compound, space group, system, theory, result
NaLiTl2F8, P2/m, -, r2SCAN meta-GGA, hull distance 34 meV/atom; crystal binding energy relative to isolated atoms 3.52 eV/atom; mass density 6.55 g/cm^3; SOC-corrected formation energy -2.345 eV/atom
P-3m1 SrMg2Bi2(0001) on Fd-3m Ge(111), -, -, r2SCAN+rVV10, ideal work of separation 1.15 J m⁻²; shortest nearest-neighbor distance across the interface 2.67 angstrom; interface dipole barrier -1.50 eV
Mg2HfO4, Fd-3m, electrons, r2SCAN + spin-orbit coupling, 600 K Seebeck coefficient when doped to 1e+18 carriers per cubic centimeter -466 μV/K; 600 K Seebeck coefficient when doped to 1e+19 carriers per cubic centimeter -272 μV/K; 600 K Seebeck coefficient when doped to 1e+20 carriers per cubic centimeter -105 μV/K
InGa2Ge2, "I4/mmm, No. 139", -, r2SCAN meta-GGA, atomic volume 21 Å3/atom
Cr2VS4, "C2/m, No. 12", -, r2SCAN meta-GGA, "electron effective mass for density of states calculations 4.0 m_0; conduction band effective density of states N_c at room temperature 2e+20 cm⁻³; spacing of the two lowest conduction bands in the spin channel of the CBM 0.11 eV; effective mass of holes 1.2 m_0; m*_DOS,h 1.1 m_0; valence-band effective DOS at room temperature 3e+19 cm⁻³"
VMo2Rh3, "Cmmm, No. 65", -, r2SCAN meta-GGA, DOS(E_F) 0.63 per eV per atom
Ta2NbMoSe8, "Imm2, No. 44", -, r2SCAN+D3(BJ), length of lattice vector a 3.419 angstrom; unit cell dimension b 25.80 angstrom; c 5.923 angstrom
WSi2N4 on MgAl2S4, -, -, r2SCAN+rVV10, binding energy E_b 16.1 meV/Å^2; interlayer distance 3.23 angstrom; interfacial dipole step ΔV -0.0778 eV